Calculated properties

Formula & Symmetry & Case & Functional & Surface formation energy [J/m2] \\
\hline
zirconium titanium tantalum nitride (Zr$_{3}$TiTa$_{16}$N$_{24}$) & C2/m & (001) face & r²SCAN & 2.32 \\
intermetallic Y$_{12}$Ni$_{6}$Pb(110) surface & Im-3 & - & r²SCAN & 1.14 \\
MoAlSi & Fdd2 & (113) surface & r²SCAN & 2.14 \\
NiReVTi$_{3}$O(101) surface & I4$_{1}$md & - & r²SCAN & 2.42 \\
Cd5SSe2Te2 & Cm & (010) surface, 8.8 Å film & GGA-PBEsol & 0.29 \\
rhodium aluminum germanide (Rh$_{2}$AlGe) & P4/mmm & (102) face & r²SCAN & 1.00 \\
thorium germanide (Th$_{2}$Ge) & I4/mcm & (112) face & r²SCAN+rVV10 & 1.56 \\
aluminum selenate(01-12) surface & R-3 & top layer a half layer of O, then a half layer of O and O & r²SCAN & 0.44 \\
intermetallic Ba$_{4}$Tb$_{8}$Rh$_{14}$Ir$_{9}$(001) surface & P2/m & - & r²SCAN & 0.93 \\
tantalum tungsten silicide (Ta$_{2}$WSi$_{2}$) & P4/mbm & (100) face, film 13.1 angstroms in thickness & GGA-PBEsol & 2.58 \\
HgPb$_{2}$O$_{2}$Cl$_{2}$(110) surface & C2/m & film 7.3 angstroms in thickness & HSE & 0.21 \\
intermetallic MnCoAl(110) surface & P4$_{2}$/mnm & - & r²SCAN & 1.70 \\